Computed values

When Sr2Sb2Te [I4/mmm] is calculated with r²SCAN+rVV10, the states at the Fermi level is 0.19 per eV per atom.
When 197Au Mössbauer spectroscopy of Au1 Ca3 Sr1 [Pm3̄m] is calculated with r²SCAN, the quadrupole splitting (Au) is 0.00 mm/s.
We ran r²SCAN on Al4 Hf1 Ni2 Zn1 [I4/mmm] and found that its states at the Fermi level is 0.38 per eV per atom.
When MgSiAs₂(001) on CuBr(100), coincidence cell 2 is calculated with r²SCAN+rVV10 with dielectric-dependent hybrid r²SCAN band edges (remark: not checked against measurements), the valence offset (film less substrate) is -0.12 eV and the conduction offset (film less substrate) is -0.82 eV.
We ran r²SCAN on Al1 H1 Si1 Sr1 [P3m1] (at a temperature of 300 K) and found that its frequency below which heat is carried (50%) is 79 cm-1 and its frequency below which heat is carried (90%) is 212 cm-1.
When Cd1 Cu2 S2 Se2 Ti1 [Fmm2] is calculated with PET-OMat-S+D3(BJ) (machine-learned potential) (remark: without LO-TO splitting), the highest zone-center phonon frequency is 407 cm-1.
When Cu1 K2 P3 S9 [P2₁/c] is calculated with r²SCAN+rVV10, the elastic constant (C11) is 54.7 GPa, the elastic constant (C12) is 8.9 GPa, the elastic constant (C13) is 12.4 GPa, the elastic constant (C22) is 25.5 GPa, the elastic constant (C23) is 10.6 GPa and the elastic constant (C33) is 31.6 GPa.
We ran HISS+SOC on the Mg2 S4 Se1 Zn3(0 1 0) surface [Cm] (5.9 Å slab) (remark: doubtful: it includes the strain energy of another functional's geometry) and found that its surface energy is 0.58 J/m2.
We ran r²SCAN on Pt1 Zr4 [I4/m] and found that its formation energy is -0.44 eV/atom.
When Bi1 Fe1 O5 Zn1 [P2₁/c] is calculated with r²SCAN+U shifted to the HSE06 gap, the computed onset above band gap is 0.33 eV, the onset of direct absorption at 10 per μm is 3.01 eV, the direct absorption at 589 nm is 2.0 per μm and the efficiency of an ideal solar cell 0.5 μm thick by direct absorption is 19.4 %.
When Ge6 S1 Se4 Te1 [Cm] is calculated with GLLB-SC (remark: doubtful), the mean electron effective mass is 0.25 m_e.
When Cd1 Li2 O4 Pb1 [I4̄2m] is calculated with r²SCAN shifted to the HSE06 gap, the refractive index at long wavelengths is 2.15, the electronic permittivity is 4.61, the refractive index at 589 nm is 2.55, the birefringence at long wavelengths is 0.001, the birefringence at 589 nm is 0.087 and the onset of direct absorption at 1 per μm is 2.10 eV.
We ran EAM (force field) on Mo4 W5 [C2/m] (remark: without LO-TO splitting) and found that its highest zone-center phonon frequency is 262 cm-1.
We ran DSH on Ba1 Mg2 O3 [Immm] and found that its computed smallest direct gap is 6.296 eV.
We ran HSE06 with spin–orbit coupling on conduction electrons in Na3 O4 Sb1 [P2/c] and found that its Seebeck coefficient at 300 K (doping 1e+18 per cm³) is -376 μV/K, its Seebeck coefficient at 300 K (doping 1e+19 per cm³) is -188 μV/K and its Seebeck coefficient at 300 K (doping 1e+20 per cm³) is -56 μV/K.
We ran r²SCAN+rVV10 on Pa1 Rb3 S6 Sc2 [C2/m] and found that its volume is 25.2 Å³/atom.
When the Cu2 Ir1 Re2 Rh1 S8(1 1 0) surface [I4̄2m] is calculated with r²SCAN (remark: may be polar), the surface energy is 1.05 J/m2.
When PbCo₂(HPO₄)(PO₄)(OH)·H₂O [P2₁/m] is calculated with r²SCAN+U, the mean Bader basin volume (Pb) is 21.2 Å³, the mean Bader basin volume (Co) is 9.4 Å³, the mean Bader basin volume (H) is 1.6 Å³, the mean Bader basin volume (P) is 2.8 Å³ and the mean Bader basin volume (O) is 14.0 Å³.
When Ni1 O3 Pd2 [Ama2] is calculated with r²SCAN+U, the net magnetic moment is 0.00 μB/atom.
When Ge1 Rh2 Sr1 [Cmcm] is calculated with r²SCAN, the mean Bader charge (Sr) is 1.38 e, the mean Bader charge (Rh) is -0.74 e and the mean Bader charge (Ge) is 0.11 e.
We ran r²SCAN on Ga3 N4 Y1 [Cm] and found that its bulk modulus is 158 GPa.
We ran v2-sregTM on C1 Ge3 Si2 Sn2 [Amm2] (uniaxial strain ∥ [001]: -4.5%) and found that its computed band gap is 0.00 eV.
We ran mBEEF on Ag1 In3 Nd1 [I4mm] (remark: doubtful: it includes the strain energy of another functional's geometry) and found that its formation energy is -0.45 eV/atom.
We ran r²SCAN on Ga3 Rh1 Ru2 [P4/mmm] and found that its wavelength (dip in reflectance) is 620 nm and its reflectance (dip in reflectance) is 37 %.
When C2H6OSe [P-1] is calculated with r²SCAN+rVV10 shifted to the HSE06 gap, the refractive index at 589 nm (at 38° from b) is 1.66, the refractive index at 589 nm (at 10° from c) is 1.77 and the refractive index at 589 nm (at 26° from a) is 1.82.
When Au1 Fe2 Rh1 [I4/mmm] is calculated with r²SCAN, the unscreened plasma energy of free electrons is 6.07 eV, the least unscreened plasma energy over polarisations is 5.97 eV, the plasmonic quality −ε1/ε2 at 633 nm is 0.25, the sunlight absorbed by an opaque piece is 37 %, the daylight through a 10 nm film is 19 % and the width of hyperbolic range is 0.00 eV.
When Hf2TiN4 [Pnma] is calculated with r²SCAN, the density is 9.84 g/cm³, the energy above competing phases is 115 meV/atom and the cohesive energy is 6.93 eV/atom.
We ran HSE06 on Ba2CrHO3 [Immm] and found that its computed band gap is 2.48 eV.
When the Cd1 Mg2 Te5 Zn2(0 0 1) surface [I4̄m2] (terminated by a half-occupied layer of Zn over Te and Cd, from the bulk band edges) is calculated with HSE06, the surface electron affinity is 3.37 eV.
We ran r²SCAN on Mg3 Sn8 Sr3 [Immm] and found that its electrons per atom (filled shells, Sn 5s) is 1.7, its band centre from the Fermi level (filled shells, Sn 5s) is -7.29 eV, its electrons per atom (filled shells, Sn 5p) is 3.1 and its band centre from the Fermi level (filled shells, Sn 5p) is -2.74 eV.
When Mn3 Ni1 [P6₃/mmc] is calculated with r²SCAN, the mean spins with what they induce (Mn) is 3.78 μB.
When Ag1 Ga1 Se1 Te1 [Cc] is calculated with r²SCAN, the formation energy is -0.43 eV/atom.